Computed values

Crystal; Symmetry; Case; observed; Method; Static dielectric constant
Ag2GaBSSe3; P1; biaxial ε_∥ = +1%, (001) plane; -; DFT (r2SCAN); 10.7
Ba2SrO3; P-3m1; -; -; DFT-PBEsol; 48.8
Li6UO6 (hexalithium uranate); R-3m; uniaxial strain ε = +2% along [1-100]; -; DFT (r2SCAN); 6.7
NaLiSn2Cl6; R3; -; -; DFT-PBEsol; 16.7
MgNiF5; C2/c; -; -; r²SCAN+U and HSE06; 7.5
c-Zr3N4; I-43d; -; Zr3N4 (amorphous): static permittivity 36 (film, grown by atomic layer deposition); DFT (r2SCAN); 44.1
LuNbO4; Cmc21; -; LuNbO4 (C2/c): static permittivity 17.4 (ceramic, microwave frequency (GHz)); DFT-PBEsol; 30.4
TlCl (thallium(I) chloride); Cmcm; -; TlCl (CsCl type (B2), Pm-3m): static permittivity 32 (at 0.5 to 1 MHz); r²SCAN and r²SCAN+rVV10; 19.5